TiRhPdPt intermetallic [Pmmm] by r2SCAN → d_NN(Pd–Pt) 2.72 Å, d_NN(Ti–Rh) 2.72 Å
Li2CdUS4 [P2/m] by r2SCAN → CBM effective mass 4.20 m₀
HfZrZnAg intermetallic [P4mm], constrained to the HfZrAuAg lattice by HSE06 → electronic density of states near the Fermi level (within about 0.2 eV) 0.258 states/eV per atom, mean Fermi velocity ⟨v_F⟩ 6.462 10⁵ m/s
CaY₃Pt₄ intermetallic [I4/mmm] by r2SCAN → V/N 21.0 Å³ per atom
ordered CsAlSe₁.₅S₀.₅ [Pm] by mBEEF → absorption edge at α = 10 μm⁻¹ 4.585 eV, reflectivity at 589 nm 10.66 %, n(589 nm) 1.970, k (589 nm) 0.000, n(193 nm) 2.425, k (193 nm) 1.216
Zr₂PtNiGe₄ (zirconium platinum nickel germanide) [Pm] by LDA → electronic density of states near the Fermi level (within about 0.4 eV) 0.471 states/eV per atom
CsSmMnSe₃ (cesium samarium manganese selenide) [Cmcm], evaluated at temperature T = 600 K by r²SCAN+rVV10 → median velocity of phonons carrying heat along the best-conducting direction 1.2 km s⁻¹, κ-weighted median phonon lifetime for transport along the most conductive direction 3.5 ps
Bi4Ti3O12 [I4/mmm], electrons by r²SCAN + spin-orbit coupling → highest power factor normalised by the relaxation time at 300 K 4.5 ×10¹⁰ W/(m K² s), highest power factor normalised by the relaxation time at 600 K 16 ×10¹⁰ W/(m K² s), highest power factor normalised by the relaxation time at 900 K 29 ×10¹⁰ W/(m K² s)
SrLa₂Fe₂O₇ (strontium lanthanum iron oxide) [I4mm] by r²SCAN+U → enthalpy of formation -2.86 eV/atom
InPS₄ [C222₁] by r²SCAN+rVV10 shifted to the HSE06 gap → n_∞ 2.41, optical permittivity ε_opt 5.82, n(589 nm) 2.56, double refraction at long wavelengths 0.089, refractive-index anisotropy at 589 nm 0.090, V_d 12; vs experiment: InPS4 (I-4): refractive index 2.475 (at 546 nm, along c)
Ca₂NiPt₃Sn₄ intermetallic [P4̄m2] by r2SCAN → calculated E_gap 0.00 eV
TiGeO3 [I4/m] by HSE06 → calculated lowest direct bandgap 2.69 eV, calculated electronic band gap E_g with SOC included 2.69 eV
ordered CdTe₀.₅Se₀.₅ [P4̄m2], (100)-oriented surface by r2SCAN → surface formation energy 0.30 J m-2
LaBiO₂S [P3m1] by r2SCAN → energy above the convex hull 55 meV/atom, cohesive energy (E_coh) 5.18 eV/atom, density 7.12 g/cm³, formation energy per atom including spin-orbit coupling -2.122 eV/atom
V₄Cr₃Pt intermetallic [P4/mmm] by r2SCAN → V/N 13.2 Å³ per atom
α-cerium dicarbide, (110)-oriented surface, thickness t = 10.5 Å by r2SCAN → nearest-neighbor distance averaged over all atoms 1.704 Å, film thickness measured between the outermost atomic centers 8.070 Å, min. internuclear distance 1.291 Å
NiRh₄ZnAl₂ intermetallic [P4/mmm] by r2SCAN → principal component of the electric field gradient at the zinc site -0.05 ×10²¹ V/m², EFG asymmetry parameter η at the Zn site 0.00, magnitude of the Zn quadrupole coupling constant 0.136 MHz, position of the highest-frequency peak in the zinc NQR spectrum 0.041 MHz
Ca₅Pd₂Ag₂ intermetallic [Cmce] by r2SCAN → worst-axis resistivity scaling figure of merit ρ_0 × λ 26.0 ×10⁻¹⁶ Ω m²
Ca₂Ge₃O₈ [C2/m] by r²SCAN+U → density 4.68 g/cm³, E_compound − E_competing phases 18 meV/atom
Ca₃Ga₃Ge₂SbO₁₄ [P321] by r2SCAN (remark: without LO-TO splitting) → highest optical phonon frequency at Γ 832 cm-1
RbZnTiCl₆ (rubidium zinc titanium chloride) [C2] by r²SCAN+U+rVV10 → energy above the convex hull 32 meV/atom, density 2.71 g/cm³
Ni₃ZnSi₂ (nickel zinc silicide) [P6/mmm], spin-orbit: if heavy by r2SCAN → r2SCAN resistivity of a square wire of width 8 nm at 300 K, including any spin-orbit correction 10.2 micro-ohm cm
calcium hafnium sulfide [Pnma] by r2SCAN → d_NN(Hf–S) 2.53 Å, d_NN(Ca–S) 2.81 Å
ordered Sc₃AsTe₁.₅Se₀.₅ [C2/m], neutral selenium on the arsenic site, relative to the pure elements, supercell of 36 atoms by r2SCAN → formation energy -0.18 eV
Y2FeRh5B2 [P4/mbm] by r²SCAN + spin-orbit coupling → m_L(Y) with spins along the c direction -0.001 Bohr magnetons
Ag₂S₃ (silver sulfide) [Fdd2], electron transport by r²SCAN + spin-orbit coupling (remark: The undoped crystal's own electrons and holes change the coefficient by 10 μV/K or more up to 10¹⁸ per cm³ at 900 K, and the second set's often at heavier doping and lower temperature too. Those values hang on the gap, and on giving electrons and holes the same relaxation time. r2SCAN usually makes a gap too narrow. HSE06 gives these bands a gap of 1.71 eV) → highest power factor normalised by the relaxation time at 300 K 11 ×10¹⁰ W/(m K² s), highest power factor normalised by the relaxation time at 600 K 29 ×10¹⁰ W/(m K² s), highest power factor normalised by the relaxation time at 900 K 41 ×10¹⁰ W/(m K² s)
BiInNi₂O₆ (bismuth indium nickel oxide) [R3], neutral indium vacancy, 40-atom simulation cell by r2SCAN → electronic density of states near the Fermi level (within about 0.4 eV) 0.273 states/eV per atom, degree of spin polarisation around E_F 12.15 %, total spin moment per cell 5.894 Bohr magnetons, max. atomic spin moment m_s 1.329 Bohr magnetons
Sr₂CrPaS₆ (strontium chromium protactinium sulfide) [P2₁/c], evaluated at temperature T = 600 K by r2SCAN → cutoff frequency for 50% of the phonon heat transport 39 cm-1, cutoff frequency for 90% of the phonon heat transport 106 cm-1
BaGeSe3 [Cmce] by r²SCAN+rVV10 → principal component of the electric field gradient at the barium site 3.63 ×10²¹ V/m², EFG asymmetry parameter η at the Ba site 0.96, magnitude of the Ba quadrupole coupling constant 20.7 MHz, position of the highest-frequency peak in the barium NQR spectrum 11.9 MHz, principal component of the electric field gradient at the germanium site -6.84 ×10²¹ V/m², EFG asymmetry parameter η at the Ge site 0.28
C₁₄H₁₅N₃O₅S₂ [P1] by r²SCAN+rVV10 → V/N 10.0 Å³ per atom
SrZnOSe [P2₁2₁2₁] by r²SCAN shifted to the HSE06 gap → n_∞ 2.15, optical permittivity ε_opt 4.64, n(589 nm) 2.24, double refraction at long wavelengths 0.113, refractive-index anisotropy at 589 nm 0.133, V_d 18
BiGaTe₂ (bismuth gallium telluride) [R3̄m] by r²SCAN+rVV10 → splitting of the top two valence bands 1.16 eV